Simulation summary

- Cs3Rb3Cl2Br4 (space group C2): r2SCAN cell volume (24 atoms) 1036 Å³, volume per atom 43.18 Å³
- Au2As3 (space group C2/m): PBEsol unit-cell volume (Z = 4) 435.1 Å³, volume per atom 21.75 Å³
- B2 MgAu (space group Pm-3m): PBE unit-cell volume (2 atoms) 36.25 Å³, volume per atom 18.12 Å³
- Ta4CuPtAl4 (space group Amm2): PBEsol unit cell volume (Z = 2) 311.4 Å³, volume per atom 15.57 Å³
- Ge2Bi2SeTe4 (space group Cm): PBEsol cell volume 549.7 Å³, number of atoms in the cell 18
- CaMgSn2O6 (space group R3): MACE-MPA-0 (machine-learned potential) volume of the conventional unit cell (hexagonal axes) 380.3 Å³, number of atoms in the cell 30
- C3H4KN9O3 (space group P-1): r2SCAN+rVV10 volume of the unit cell 872.8 Å³, number of atoms in the cell 80
- InGaPSb (space group P3m1): PBEsol unit-cell volume 107.6 Å³, number of formula units Z 1, volume per atom 26.90 Å³
- TiGaB (space group P-6m2): PET-OMat-S (machine-learned potential) cell volume V (Z = 1) 37.11 Å³
- Sc2ZrPdCu2Al3 (space group Amm2): r2SCAN unit cell volume (18 atoms) 305.3 Å³
- Ti4Ni4Ge2PtSi (space group Pm): PBEsol volume of the conventional unit cell (Z = 1) 164.4 Å³
- Ca2VO4(O2) (space group P2_1/c): r2SCAN+U unit cell volume (Z = 4) 498.6 Å³
- Hf2ZrS2Se4 (space group Cm): SevenNet-0+D3(BJ) (machine-learned potential) unit cell volume (18 atoms) 418.0 Å³
- rock-salt ZnO (space group Fm-3m): PBEsol conventional cell volume 77.63 Å³, number of atoms in the cell 8, volume per atom 9.704 Å³
- Ge2Nb2O7 (space group C2/m): MACE-MPA-0 (machine-learned potential) volume of the unit cell (22 atoms) 292.1 Å³
- BiSeCl (space group R3m): r2SCAN+D3(BJ) cell volume (hexagonal axes) 270.2 Å³, number of atoms in the cell 9